1. Sr₂MnF₆ (P4₂/mnm, tetragonal): r2SCAN+U hole mass (in the ab plane) 9.5 m_e
2. BaCaZnP₂ (Cmc2₁, orthorhombic): r2SCAN+rVV10 and r2SCAN largest shear thickness coupling k2 14.6 %, largest clamped film e31f 1.26 C/m², largest harvesting figure 9.3 GPa
3. CaCuGe3 (I4mm): r2SCAN calculated band gap 0.00 eV
4. HfZr5 (P6/mmm): r2SCAN reflectance (450 nm) 58 %, reflectance (550 nm) 58 %, reflectance (633 nm) 55 %, reflectance (650 nm) 55 %
5. BaAu₇Ge₂ (Cmmm, orthorhombic): r2SCAN field gradient Vzz (Ba) -8.76 ×10²¹ V/m², field gradient's asymmetry (Ba) 0.09, quadrupole coupling size (Ba) 50.0 MHz, highest NQR line (Ba) 25.0 MHz, field gradient Vzz (Ge) -2.57 ×10²¹ V/m², field gradient's asymmetry (Ge) 0.44
6. melilite-type Ca₂BeSi₂O₇: r2SCAN calculated band gap 5.80 eV
7. Ge2O3(SO4) (Pmn21): r2SCAN+rVV10 shifted to the HSE06 gap refractive index at 589 nm (along a) 1.63, refractive index at 589 nm (along b) 1.65, refractive index at 589 nm (along c) 1.63
8. TiS5 (Cmcm): r2SCAN+rVV10 field gradient Vzz (Ti) -1.64 ×10²¹ V/m², field gradient's asymmetry (Ti) 0.47, quadrupole coupling size (Ti) 9.81 MHz, highest NQR line (Ti) 2.05 MHz
9. Zr₃Nb₂Ga₃ (P6₃/mcm, hexagonal): r2SCAN plasma frequency 2.52 eV, rms Fermi velocity 3.22 ×10⁵ m/s, resistivity times mean free path 29.3 ×10⁻¹⁶ Ω m², lowest plasma frequency 2.22 eV, highest plasma frequency 3.05 eV, resistivity times mean free path along best axis 24.3 ×10⁻¹⁶ Ω m²
10. CsTmS2 (R-3m), Tm vacancy, in the growth that favours it most: r2SCAN+rVV10 with HSE06 band edges (remark: further charges may be stable) formation energy with Fermi level at valence band top (charge -3) 7.66 eV
11. Ti₃NiRh₂Ga₃ (P6̄2m, hexagonal): r2SCAN mean Bader basin volume (Ti) 10.0 Å³, mean Bader basin volume (Ni) 14.3 Å³, mean Bader basin volume (Rh) 20.3 Å³, mean Bader basin volume (Ga) 15.0 Å³
12. Ru₂FeGa (P4/mmm, tetragonal): r2SCAN mean Bader charge (Ru) -0.53 e, mean Bader charge (Fe) 0.55 e, mean Bader charge (Ga) 0.50 e
13. bulk Janus 3R-MoSeS, missing sulfur atom, in the growth limit that most favours this defect: r2SCAN+rVV10 with HSE06 band edges formation energy with Fermi level at valence band top (charge +1) 2.25 eV, formation energy with Fermi level at valence band top (charge 0) 1.78 eV, formation energy with Fermi level at valence band top (charge -1) 2.66 eV, formation energy with Fermi level at valence band top (charge -2) 3.97 eV
14. Fe₃Co₄Ni₅ (P2/m, monoclinic), neutral iron on the cobalt site (next to 1 Co, 4 Fe and 7 Ni), 24-atom supercell: HSE06 density of states within about 0.4 eV of the Fermi level 0.320 states/eV per atom, spin polarisation near the Fermi level -36.98 %, net spin moment of the cell 40.72 μB, largest spin moment on one atom 3.280 μB
15. beta-La₂WO₆: r2SCAN static permittivity 35.1
16. HfZrPdS₆ (P1, triclinic), -1% (010) biaxial strain: r2SCAN+D3(BJ) mean electron mass 0.56 electron masses
17. α-quartz SiO₂ (P3₂21, trigonal), vacancy–zirconium defect pair (v_Si–Zr_Si): HSE06 (remark: Zr_Si–v_Si(-4) can rearrange into a lower defect; Zr_Si–v_Si(-4) has rearranged away from the named sites; Zr_Si–v_Si(-4) may not be converged; Zr_Si–v_Si can rearrange into a lower defect; v_Si(-4) may not be converged) binding energy (positive if they attract) (Fermi level at the conduction band's bottom) 1.18 eV
18. NiTiO₄ (I4₁md, tetragonal): r2SCAN+U energy of formation -1.88 eV per atom
19. Rb₂P₃ (Fmmm, orthorhombic): r2SCAN+rVV10 shifted to the HSE06 gap calculated onset above band gap 0.47 eV, onset of direct absorption at 10 per μm 2.03 eV, direct absorption at 589 nm 11 per μm, efficiency of an ideal solar cell 0.5 μm thick by direct absorption 19.2 %
20. PrOI (P4/nmm, tetragonal): r2SCAN+rVV10 and r2SCAN electron Frohlich coupling 3.26, electron polaron binding 117 meV, electron polaron mass 3.2 m_e, hole Frohlich coupling 2.96, hole polaron binding 105 meV, hole polaron mass 2.0 m_e
21. Ir₄PtNi (Pm, monoclinic): HSE06 density of states within about 0.4 eV of the Fermi level 0.696 states/eV per atom, spin polarisation near the Fermi level 1.79 %, largest spin moment on one atom 1.394 μB
22. amorphous Fe₇₁B₂₂Co₇: r2SCAN (remark: a learned potential made the glass) density 7.401 g/cm³, mean coordination 12.22, mean bond length 2.452 Å, formation energy 0.005 eV/atom
23. Ti4Ge3Si (P21/m): PBEsol density 5.92 g/cm³, energy above competing phases 28 meV/atom, states at Fermi level 0.23 per eV per atom
24. CuInSiS4 (I-4), Mg on In's site: r2SCAN with HSE06 band edges (remark: further charges may be stable) emission width at 300 K (electron capture at charge 0) 0.27 eV